Calculated properties

* CrRhPdPt (P4mm): r²SCAN size of the spin moment per chromium atom with spin-orbit interaction included 2.67 μ_B
* CaYPd8B2 (P6/mmm, #191): r²SCAN Ca 3d contribution to N(EF) in states per eV per Ca atom 0.13, Y 4d contribution to N(EF) in states per eV per Y atom 0.32, Pd 4d contribution to N(EF) in states per eV per Pd atom 0.14, B 2p contribution to N(EF) in states per eV per B atom 0.22
* L21 TbPd2Sn: r²SCAN maximum phonon energy 19 meV
* Cu6SnO8 (Fm-3m, #225), under 6 GPa: r²SCAN average volume per atom 12.3 Å^3/atom